Computed values

At the PBE level, HgNa<sub>2</sub>Se<sub>2</sub> (space group I4/mmm) shows a unit cell volume (10 atoms) of 308.7 Å³ and a volume per atom of 30.87 Å³.
According to WC, In2Al2N3As (space group C2) has a unit cell volume of 246.8 Å³ and a number of atoms in the cell of 16.
According to PBE, GaNi<sub>2</sub>Fe<sub>6</sub>Ho<sub>3</sub> (space group P6<sub>3</sub>/mmc) has a unit cell volume of 363.6 Å³ and a number of atoms in the cell of 24.
At the r2SCAN level, TaMgLi<sub>3</sub>O<sub>5</sub> (space group P-1) shows a unit cell volume of 185.4 Å³, a number of atoms in the cell of 20 and a volume per atom of 9.270 Å³.
At the r2SCAN level, K<sub>3</sub>B<sub>2</sub>Ta<sub>2</sub>NbO<sub>12</sub> (space group Amm2) shows a unit cell volume (Z = 2) of 526.2 Å³ and a volume per atom of 13.15 Å³.
According to PET-OMat-S (machine-learned potential), HfGeN<sub>2</sub>O (space group I4mm) has a unit cell volume (10 atoms) of 154.7 Å³ and a volume per atom of 15.47 Å³.
According to HSE06, AuLi<sub>3</sub>Te<sub>2</sub> (space group Ibam) has a unit cell volume (Z = 4) of 588.5 Å³.
According to r²SCAN+rVV10, Ba<sub>3</sub>AsI<sub>3</sub> (space group I4<sub>1</sub>32) has a unit cell volume of 2551 Å³ and a number of atoms in the cell of 56.
At the vdW-DF-cx level, double perovskite ReBa<sub>2</sub>LiO<sub>6</sub> shows a unit cell volume of 532.6 Å³, a number of formula units Z of 4 and a volume per atom of 13.32 Å³.
At the HSEsol level, Li3Ca2PN4 (space group C2/m) shows a unit cell volume of 427.2 Å³ and a number of atoms in the cell of 40.
At the r2SCAN level, VUKO<sub>6</sub> (space group P2<sub>1</sub>/c) shows a unit cell volume of 600.1 Å³ and a number of formula units Z of 4.
At the SevenNet-l3i5 (machine-learned potential) level, BaMn2Sb2 (space group I4/mmm) (remark: not the ground state) shows a unit cell volume of 269.1 Å³, a number of atoms in the cell of 10 and a volume per atom of 26.91 Å³.
At the r²SCAN+rVV10 level, C<sub>11</sub>H<sub>13</sub>CuNO<sub>6</sub> (space group P2<sub>1</sub>) shows a unit cell volume (Z = 2) of 590.7 Å³ and a volume per atom of 9.230 Å³.
At the PBEsol level, BaZnPt2O6 (space group Amm2) shows a unit cell volume of 252.5 Å³ and a number of formula units Z of 2.
According to r2SCAN, PdMgSm<sub>2</sub>O<sub>6</sub> (space group P2<sub>1</sub>/c) has a unit cell volume of 236.0 Å³, a number of atoms in the cell of 20 and a volume per atom of 11.80 Å³.
At the PBEsol level, Y3Sc3Al2N8 (space group R3m) shows a unit cell volume (hexagonal axes) of 557.1 Å³, a number of formula units Z of 3 and a volume per atom of 11.61 Å³.
At the r²SCAN+rVV10 level, SnBaN<sub>2</sub> (space group P4/nmm) shows a unit cell volume of 141.4 Å³, a number of atoms in the cell of 8 and a volume per atom of 17.67 Å³.
At the r2SCAN level, ZrPbO<sub>4</sub> (space group P2/c) shows a unit cell volume (12 atoms) of 157.7 Å³ and a volume per atom of 13.14 Å³.
At the r2SCAN level, TaTl<sub>3</sub>S<sub>4</sub> (space group R3c) shows a unit cell volume (hexagonal axes, 48 atoms) of 1536 Å³.
At the vdW-DF level, Zn<sub>4</sub>PbS<sub>5</sub> (space group I4/mmm) shows a unit cell volume (Z = 2) of 410.6 Å³.
At the HSE06 level, TiW2RuN4 (space group P-3m1) shows a unit cell volume of 78.56 Å³ and a number of formula units Z of 1.
According to PET-OMAD-S (machine-learned potential), Zn2Cd3In2S8 (space group F222) has a unit cell volume of 1408 Å³ and a number of formula units Z of 4.
At the OFR2 level, GaOsMn<sub>2</sub> (space group F-43m) shows a unit cell volume (16 atoms) of 204.5 Å³ and a volume per atom of 12.78 Å³.
According to MACE-MPA-0 (machine-learned potential), Ag3SbO3 (space group R3c) has a unit cell volume (hexagonal axes, Z = 6) of 647.7 Å³.